DFT results

Formula	Space group	Functional	Molar heat capacity C_p at 300 K using a machine-learning force field [J/(mol K)]
Mg2Ir3Ge	P6_3/mmc	a learned potential, quasi-harmonic to first order, at constant pressure, on a structure that the potential relaxed and DFT didn't	145.8
Li4WO5	P-1	a learned potential, quasi-harmonic to first order, at constant pressure, on a structure that the potential relaxed and DFT didn't	193